Computed values

formula & symmetry & theory & result \\
\hline
CaFeO(AsO4) & C2/c & r²SCAN & density 4.30 g/cm³; energy above competing phases 10 meV/atom; cohesive energy 5.05 eV/atom \\
triclinic iron vanadium oxide Fe$_3$VO$_6$ & No. 2 & r2SCAN+U & density 4.69 g/cm³ \\